{"compound": "CaMgBr4", "space_group": "P2/m, no. 10", "method": "r2SCAN+rVV10", "ΔEf [eV/atom]": -1.99}
{"compound": "Cs2NaTaO4", "space_group": "P21/m", "method": "r²SCAN", "magnetization M [Bohr magnetons per atom]": 0.00}